lanthanum copper gold germanide LaCuAuGe2 (#119) by PBEsol => unit-cell volume 190.0 Å³, number of formula units Z 2